Calculated properties

* trigonal CoZnCaF₆ (space group P3̄1c, no. 163), at a temperature of 300 K: r2SCAN+U 100 × F_cubic/F_harmonic at classical thermal displacements 24, percentage contribution of four-phonon processes to the scattering of heat-carrying phonons 9, percentage contribution of tunneling to thermal conductivity 12
* tetragonal TiHfCa₂O₆ (space group I4/m, no. 87): G0W0+BSE EB of the lowest-lying direct exciton 0.760 eV, lowest optically allowed excitonic transition energy 4.371 eV, n at 589 nm including e–h interaction 2.176
* TaTe₄(100)/LuTaO₄(111̄): r2SCAN+rVV10 (remark: this method failed a lab check: work of separation) ideal work of separation 0.37 J m-2
* trigonal In₅AgY₃ (space group P31m, no. 157), neutral Y vacancy, 27 atoms per supercell: vdW-DF density of states within about 0.4 eV of the Fermi energy 0.449 states/eV per atom
* triclinic KBa₇Sr₇GdO₃₂ (space group P1, no. 1): r2SCAN ρ_calc 5.09 g cm⁻³, E_hull (compound itself excluded from the hull) 45 meV/atom, cohesive energy per atom 4.60 eV atom⁻¹
* triclinic SrCo₂P₂O₈ (space group P1̄, no. 2): r2SCAN+U Vzz(Sr) 4.26 ×10²¹ V/m², Sr quadrupolar asymmetry parameter ηQ 0.92, magnitude of the Sr quadrupole coupling constant 31.4 MHz, highest Sr NQR frequency 4.86 MHz
* GeSiO4 (space group I-4): r2SCAN theoretical Eg 5.59 eV
* orthorhombic IrCoFeV (space group Pmmm, no. 47): r2SCAN Ir 5d orbital occupancy per atom 8.1, centre of gravity of the occupied Ir 5d states with respect to the Fermi energy -3.59 eV
* monoclinic Ni₂Sb (space group C2/m, no. 12): revTPSS theoretical Eg 0.00 eV
* monoclinic CdMg₂Te₃ (space group Cc, no. 9), Mg self-interstitial, in the growth regime where the defect forms most readily: r2SCAN+rVV10 with HSE06 band edges (remark: further charges may be stable) formation energy E_f of the defect with charge +2 for a Fermi level at the top of the valence band -1.33 eV
* monoclinic Pt₂Se₃Te (space group P2₁/m, no. 11), ultrathin sheet, 1L nanosheet: r2SCAN+D3(BJ) cleavage energy Ecl 0.50 J m-2
* Ba2Au2GaSn (space group Pmc21), 1 + 1 superlattice: mBEEF density of states within about 0.4 eV of the Fermi energy 0.561 states/eV per atom